Simulation summary

GFN1-xTB (tight binding) run on InAl2P3 in Pmm2 finished: volume of the conventional unit cell = 276.2 Å³, number of atoms in the cell = 12, volume per atom = 23.02 Å³
DFT-r2SCAN run on 1T-TiTe2 finished: cell volume V = 86.49 Å³, number of formula units Z = 1
HSEsol run on BiScO4 in P2/c finished: cell volume V = 146.4 Å³, number of formula units Z = 2
DFT-PBE run on AlTaO4 in C2/m finished: unit cell volume = 290.2 Å³, number of atoms in the cell = 24, volume per atom = 12.09 Å³